Simulation summary

| Crystal | Space group | System | Theory | Remark | Result |
|---|---|---|---|---|---|
| AlCu gate on a-ZrO2 | - | - | r²SCAN with HSE06 band edges | a learned potential made the glass; doubtful | φBp 4.212 eV |
| Sc6NiRu5 | Immm, #71 | - | r²SCAN | - | interband ε2 at 0.5 eV 51; interband ε2 at 0.75 eV 20; interband ε2 at 1 eV 11; interband ε2 at 1.25 eV 9.9; interband ε2 at 1.5 eV 9.8; interband ε2 at 2 eV 10 |
| potassium tetraselenoantimonate | R3c, #161 | 121Sb Mössbauer parameters | r²SCAN+rVV10 | - | Sb Mössbauer shift δ (w.r.t. InSb) 1.64 mm/s; quadrupolar coupling constant at the Sb nucleus 0.75 mm/s; main component Vzz of the EFG tensor at Sb -1.71 ×10²¹ V/m²; electric field gradient asymmetry η at the antimony nucleus 0.00 |
| MoIrZn | P4mm, #99 | - | r²SCAN | metallic, and in good metals electrons carry most of the heat | electronic contribution to the thermal conductivity at 300 K (Wiedemann–Franz law) 42 W m⁻¹ K⁻¹; K/G 1.72; longitudinal wave speed cL 5.28 km s⁻¹; shear wave velocity 3.02 km s⁻¹; average speed of sound 3.36 km s⁻¹; Debye temperature TD 411 K; minimum phonon thermal conductivity 1.1 W m⁻¹ K⁻¹ |
| TaCo3 | I4/mmm, #139 | - | MACE-MPA-0 (machine-learned potential) | - | bulk elastic modulus 220 GPa |
| zinc-blende InAs | F-43m | Ba on In's site | r²SCAN+rVV10 with HSE06 band edges | further charges may be stable | unpaired-electron count n_unp at a net charge of +1 0.00; unpaired-electron count n_unp at a net charge of 0 1 |
| C6H4O2N2 | P-1, #2 | - | r²SCAN+rVV10 | - | me* (16° from [111]) 2.1 m₀; me* (8° from [10−1]) 3.8 m₀; me* at 8° from b 5.5 m₀ |
| LaTaRu | P4/nmm, #129 | - | r²SCAN | - | Ta quadrupolar coupling constant CQ (absolute value) 1504 MHz; maximum tantalum nuclear quadrupole resonance (NQR) frequency 322 MHz; main component Vzz of the EFG tensor at Ru 2.35 ×10²¹ V/m²; electric field gradient asymmetry η at the ruthenium nucleus 0.00; Ru quadrupolar coupling constant CQ (absolute value) 26.1 MHz; maximum ruthenium nuclear quadrupole resonance (NQR) frequency 7.84 MHz |
| Sr2Ca2As2O(110) surface | I4/mmm, #139 | terminated by a half layer of Ca, with Sr2As2O beneath | r²SCAN+rVV10 | - | surface formation energy 0.93 J m⁻² |
| SrCa2Se3 | P-3m1 | at 300 K | r²SCAN+rVV10 | - | 50% thermal conductivity accumulation frequency at 100 nm grain size 90 cm-1; 90% thermal conductivity accumulation frequency at 100 nm grain size 136 cm-1 |
| Sr4ZrPb3O12 | P-1 | -0.8% biaxial strain in the (010) plane | PBEsol | - | ε(0) 23.5 |
| MgTiPd4Zn2 | P4/mmm, #123 | - | r²SCAN | - | Ti 3d projected DOS at the Fermi level (states/eV per Ti atom) 1.71; Pd 4d projected DOS at the Fermi level (states/eV per Pd atom) 0.20; Zn 3d projected DOS at the Fermi level (states/eV per Zn atom) 0.008 |
| PdCrSbO6 | P42nm, #102 | for T = 300 K | r²SCAN+U | - | third- to second-order force ratio F3/F2 in percent at classical thermal displacements 13; four-phonon share of heat-carrying phonon scattering in per cent 12; wave-like tunneling share of κL in percent 1 |
| brookite titanium(IV) oxide | - | missing Ti atom (V_Ti) | r²SCAN with HSE06 band edges | - | unpaired-electron count n_unp at a net charge of +4 2; unpaired-electron count n_unp at a net charge of +3 1; unpaired-electron count n_unp at a net charge of +1 1; unpaired-electron count n_unp at a net charge of -1 1; unpaired-electron count n_unp at a net charge of -2 0.00; unpaired-electron count n_unp at a net charge of -4 0.00 |
| Ti2NiPt | Pmmn, #59 | - | r²SCAN | - | formation energy from the elements -0.69 eV per atom |
| LiSr2CuN2 | P42/mnm, #136 | - | r²SCAN shifted to the HSE06 gap | - | calculated onset energy in excess of the band gap Eg 0.29 eV; direct absorption onset at α = 10 μm⁻¹ 2.52 eV; optical absorption coefficient for vertical transitions at a wavelength of 589 nm 4.2 per μm; ideal solar cell efficiency η (thickness L = 0.5 μm, direct absorption) 23.3 % |
| ScAlN2(110) grown on α-W(110) | - | - | r²SCAN+rVV10 | this method missed its lab check | static dielectric constant ε⊥ of the film perpendicular to its plane 10.3 |
| Ti2RuO7 | Cmc21, #36 | - | r²SCAN+rVV10 | - | formation energy from the elements -2.34 eV per atom |
| CrVS3 | R-3, #148 | - | HSE06 | - | calculated band-gap energy 1.52 eV |
| SrAlGeF | P4/nmm, #129 | - | r²SCAN | - | Al quadrupolar coupling constant CQ (absolute value) 0.522 MHz; maximum aluminum nuclear quadrupole resonance (NQR) frequency 0.157 MHz; main component Vzz of the EFG tensor at Ge -1.67 ×10²¹ V/m²; electric field gradient asymmetry η at the germanium nucleus 0.00; Ge quadrupolar coupling constant CQ (absolute value) 7.92 MHz; maximum germanium nuclear quadrupole resonance (NQR) frequency 1.32 MHz |
| AcMg2Si2 | P4/mmm, #123 | - | r²SCAN | - | crystallographic density Dx 4.80 g/cm³; crystal binding energy relative to isolated atoms 3.74 eV per atom; N(EF) 0.296 per eV per atom |
| Sr2MnHgO2Se2 | Cm, #8 | - | r²SCAN | - | ω_max(Γ) of the simulation cell 590.5 cm-1; largest local magnetic moment (spin contribution) 3.899 Bohr magnetons |
| InSeF | C2/m, #12 | - | r²SCAN+rVV10 | - | E_exfol 15.3 meV/Å²; exfoliation energy 58 meV/atom; monolayer ionization energy 6.34 eV; monolayer electron affinity χ 4.09 eV |
| La5CTe4 | I4, #79 | - | r²SCAN+rVV10 | - | real part of the dielectric constant at a wavelength of 633 nm 6.0; imaginary part of the dielectric function at 633 nm 4.2 |
| In3Ga3N5As | P3m1, #156 | - | PBEsol | - | formation energy from the elements -0.12 eV per atom |
| Y8Si | C2/m | - | r²SCAN | - | energy relative to the most stable decomposition products 47 meV/atom; crystal binding energy relative to isolated atoms 4.37 eV per atom; N(EF) 0.69 per eV per atom |
| C8H20N6S2 | Cc, #9 | - | r²SCAN+rVV10 shifted to the HSE06 gap | - | direct absorption onset at α = 1 μm⁻¹ 4.78 eV; calculated onset energy in excess of the band gap Eg 0.08 eV; direct absorption onset at α = 10 μm⁻¹ 5.59 eV; optical absorption coefficient for vertical transitions at a wavelength of 589 nm 0.00 per μm; ideal solar cell efficiency η (thickness L = 0.5 μm, direct absorption) 0.0 % |
| CsRb2GeF7 | P4/mbm, #127 | - | r²SCAN | - | energy above hull (E_hull) 0.0 meV/atom; crystal binding energy relative to isolated atoms 4.10 eV per atom; crystallographic density Dx 4.30 g/cm³ |
| Hf6Ta3Sn4C6 | P-3m1, #164 | - | r²SCAN | - | cell volume per atom 15.7 Å³/atom |
| Am3Bi | P63/mmc, #194 | - | r²SCAN+rVV10 | - | interband ε2 at 3 eV 13; interband ε2 at 5 eV 8.0 |
| Ce2Ir3Si5 | Ibam, #72 | - | r²SCAN | - | Ce 5d electron count per atom (filled states) 2.5; cerium 5d band centre (filled states only, Fermi level at zero) -3.09 eV; Ce 4f electron count per atom (filled states) 1.1; cerium 4f band centre (filled states only, Fermi level at zero) -0.56 eV; Ir 5d electron count per atom (filled states) 8.0; iridium 5d band centre (filled states only, Fermi level at zero) -3.57 eV |
| MnNi2Bi | P4/mmm, #123 | - | r²SCAN+rVV10 | - | cell volume per atom 14.7 Å³/atom |